DFT results

DFT (PBEsol) run on orthorhombic yttrium gold silicide (YAuSi) (space group #36) finished: volume of the conventional unit cell (12 atoms) = 238.4 Å³, volume per atom = 19.87 Å³
rSCAN run on Sc2TeSe (space group P-6m2) finished: volume of the unit cell (4 atoms) = 91.96 Å³
r2SCAN meta-GGA run on Ti6AgSe8 (space group R-3) finished: unit cell volume (hexagonal axes) = 990.5 Å³, number of formula units Z = 3, volume per atom = 22.01 Å³
rev-vdW-DF2 run on rhombohedral barium lead bromide (BaPbBr) (space group #166) finished: conventional cell volume (hexagonal axes) = 673.6 Å³, number of atoms in the cell = 18, volume per atom = 37.42 Å³
r2SCAN meta-GGA run on tetragonal rubidium potassium zinc fluoride (Rb2KZn2F7) (space group #139) finished: cell volume V = 364.3 Å³, number of atoms in the cell = 24, volume per atom = 15.18 Å³
DFT (PBEsol) run on Cu2HgSnS3Se (space group Cm) finished: conventional cell volume (Z = 2) = 346.6 Å³
DFT-LDA run on monoclinic titanium tungsten nitride (TiWN) (space group #8) finished: volume of the conventional unit cell (18 atoms) = 209.9 Å³
r2SCAN meta-GGA run on tetragonal potassium rubidium copper oxide (KRb2CuO2) (space group #139) finished: conventional cell volume = 284.0 Å³, number of atoms in the cell = 12
r2SCAN meta-GGA run on ZrCu (space group P4/nmm) finished: volume of the conventional unit cell (Z = 2) = 69.28 Å³, volume per atom = 17.32 Å³
MS1 run on Si3As4 (space group Fd-3m) finished: volume of the conventional unit cell = 1103 Å³, number of formula units Z = 8, volume per atom = 19.69 Å³
DFT (PBEsol) run on rhombohedral gallium selenide (Ga3Se2) (space group #166) finished: unit cell volume (hexagonal axes, 15 atoms) = 306.8 Å³
r2SCAN meta-GGA run on ScIn3O6 (space group Pc) finished: unit-cell volume = 243.3 Å³, number of formula units Z = 2, volume per atom = 12.16 Å³
DFT (PBEsol) run on tetragonal indium gallium aluminum antimonide (InGa2AlSb4) (space group #82) finished: cell volume = 482.5 Å³, number of formula units Z = 2
r²SCAN+rVV10 run on Th2Al (space group I4/mcm) finished: volume of the unit cell (12 atoms) = 334.3 Å³
r2SCAN meta-GGA run on orthorhombic zirconium(IV) oxide (space group #60) finished: volume of the conventional unit cell = 149.3 Å³, number of atoms in the cell = 12
rev-vdW-DF2 run on N (space group P42/mnm) finished: unit cell volume = 81.56 Å³, number of atoms in the cell = 4
r²SCAN+rVV10 run on orthorhombic lanthanum ruthenium nitride (La4RuN5) (space group #71) finished: volume of the unit cell = 331.8 Å³, number of atoms in the cell = 20
SevenNet-0 (machine-learned potential) run on rhombohedral Al6P5As (space group #146) finished: volume of the unit cell (hexagonal axes, Z = 3) = 765.4 Å³
DFT (PBEsol) run on rhombohedral chromium aluminum carbide (CrAl3C3) (space group #160) finished: cell volume (hexagonal axes) = 236.0 Å³, number of formula units Z = 3, volume per atom = 11.24 Å³
DFT-LDA run on CsHSe (space group P21/m) finished: volume of the unit cell = 175.1 Å³, number of atoms in the cell = 6
DFT (PBE) run on trigonal In2NiSn intermetallic (space group #156) finished: conventional cell volume (4 atoms) = 91.42 Å³
DFT (PBEsol) run on orthorhombic HfGa2 intermetallic (space group #63) finished: conventional cell volume = 208.7 Å³, number of formula units Z = 4, volume per atom = 17.40 Å³
DFT-LDA run on cubic AgBC4As4 (space group #215) finished: conventional cell volume (Z = 1) = 295.1 Å³
DFT (PBEsol) run on monoclinic Ta2Mn7FeCd2 intermetallic (space group #6) finished: unit cell volume = 153.9 Å³, number of atoms in the cell = 12
r²SCAN+rVV10 run on trigonal Mo6Na2Se3S3 (space group #157) finished: cell volume = 289.4 Å³, number of formula units Z = 1
r²SCAN+rVV10 run on rhombohedral Bi2As2STe5 (space group #160) finished: conventional cell volume (hexagonal axes) = 895.7 Å³, number of formula units Z = 3
r²SCAN+rVV10 run on orthorhombic lithium bismuth tungsten oxide (LiBiWO6) (space group #74) finished: conventional cell volume (36 atoms) = 565.7 Å³
r2SCAN meta-GGA run on cubic sodium lanthanum oxide (NaLa3O4) (space group #221) finished: unit-cell volume = 130.1 Å³, number of atoms in the cell = 8
r²SCAN+rVV10 run on triclinic rubidium niobate finished: unit cell volume (20 atoms) = 357.4 Å³
DFT (PBE) run on trigonal yttrium gallium aluminum nitride (YGaAl2N4) (space group #156) finished: unit-cell volume (Z = 1) = 101.5 Å³, volume per atom = 12.68 Å³
DFT (PBE) run on trigonal SiGe (space group #156) finished: unit cell volume = 175.7 Å³, number of formula units Z = 4
PET-OMat-S (machine-learned potential) run on cubic Ti2MoAl intermetallic (space group #225) finished: unit cell volume = 256.4 Å³, number of formula units Z = 4